DFT results

ThCr2Si2-type As2BaZn2 | HSE06 + spin-orbit coupling | m_h* in the heaviest direction: 0.68 m₀ | density-of-states mass m_d* for holes: 0.33 m₀ | valence band effective density of states N_v at 300 K: 4.8e+18 cm⁻³